According to optPBE-vdW, the Mn-Co-Ni compound MnCoNi14 [Amm2] has a magnetic moment of 12.97 μB per formula unit.